{"formula": "Ta5Ni", "sg": "P-1", "xc": "PET-OMat-S (machine-learned potential)", "highest zone-centre vibration of the computed cell [cm⁻¹]": 185.7}
{"formula": "AgAsO2", "sg": "P2_1/m, no. 11", "xc": "SevenNet-0 (machine-learned potential)", "highest zone-centre vibration of the computed cell [cm⁻¹]": 736.5}
{"formula": "KBrF2", "sg": "C2/m, no. 12", "xc": "DFT-HSE06", "highest zone-centre vibration of the computed cell [cm⁻¹]": 478.2}
{"formula": "MgHgTe2", "sg": "P-4m2", "xc": "SG4", "highest zone-centre vibration of the computed cell [cm⁻¹]": 253.6, "energy of mixing from HgTe and MgTe in the F-43m structure [meV/atom]": 13.86}
{"formula": "SrZn2AlGe", "sg": "Fmm2", "xc": "PET-OMat-S (machine-learned potential)", "highest zone-centre vibration of the computed cell [cm⁻¹]": 300.2}
{"formula": "NbBaNO2", "sg": "P4mm, no. 99", "xc": "DFT-r2SCAN", "highest zone-centre vibration of the computed cell [cm⁻¹]": 927.0}